First-principles data

LiSr4AsTe2Se [P63/mmc] by r²SCAN+rVV10 → unit cell volume 556.7 Å³, number of formula units Z 2, volume per atom 30.93 Å³
zinc blende InAs by PBE → unit cell volume 238.7 Å³, number of formula units Z 4
GaAlTe3 [Cmc21] by MACE-MPA-0+D3(BJ) (machine-learned potential) → unit cell volume (Z = 4) 568.8 Å³
AuSn2 [C2/c] by r2SCAN → cell volume 286.1 Å³, number of formula units Z 4
Sn4SiGe3 [P3m1] by optB88-vdW → unit cell volume 240.1 Å³, number of formula units Z 1
Li2MgTiS4 [I-4] by PBEsol → unit-cell volume 339.8 Å³, number of atoms in the cell 16
NaAc2FeO6 [Fm-3m] by BEEF-vdW (remark: not the ground state) → volume of the conventional unit cell 518.9 Å³, number of atoms in the cell 40
SrMgAl4 [P6/mmm] by r2SCAN → unit cell volume (Z = 1) 134.7 Å³
Ni4CuAl3 [P4/mmm] by MACE-MPA-0 (machine-learned potential) → volume of the conventional unit cell 94.76 Å³, number of atoms in the cell 8, volume per atom 11.84 Å³
Ta5VCo10 [Immm] by PET-OMat-S (machine-learned potential) → unit-cell volume (32 atoms) 413.2 Å³
L12-ordered Au3Cu by PBEsol → volume of the conventional unit cell (4 atoms) 62.80 Å³
PtRu2 [P-3m1] by r2SCAN → volume of the unit cell 42.45 Å³, number of atoms in the cell 3
D022 TiAl3 [I4/mmm] by BLYP → conventional cell volume 131.5 Å³, number of atoms in the cell 8, volume per atom 16.44 Å³
ScNi5 [P6/mmm] by PBEsol → unit-cell volume (6 atoms) 73.99 Å³
Co6NiTa2V2 [P3m1] by PBEsol → unit cell volume 133.5 Å³, number of atoms in the cell 11
ScCdSi [P-6m2] by PET-OMat-S (machine-learned potential) → cell volume V (6 atoms) 116.1 Å³, volume per atom 19.36 Å³
ZrSnS2Se2 [C2] by PBEsol (remark: doubtful: it relaxed to a cell whose proportions differ from the given one's by over 8%) → volume of the unit cell 351.4 Å³, number of atoms in the cell 12, volume per atom 29.28 Å³
Ca2FeO3 [P-3m1] by PBEsol → unit cell volume (6 atoms) 71.64 Å³, volume per atom 11.94 Å³
MnFe3Ni12 [P4/mmm] by PET-OMat-S (machine-learned potential) → unit cell volume (16 atoms) 177.3 Å³, volume per atom 11.08 Å³
BaMgSe2 [Cmcm] by SevenNet-l3i5 (machine-learned potential) → cell volume (16 atoms) 486.5 Å³, volume per atom 30.41 Å³
Zr7In3N2 [Cmmm] by r2SCAN → cell volume 457.7 Å³, number of atoms in the cell 24
Mo2Ga2C [P-3m1] by r2SCAN → unit cell volume 71.25 Å³, number of formula units Z 1
Li2RhIn2 [R-3m] by r2SCAN → cell volume (hexagonal axes, Z = 3) 255.0 Å³
Mg2ScTaO6 [R3] by r2SCAN → cell volume V (hexagonal axes, Z = 3) 329.1 Å³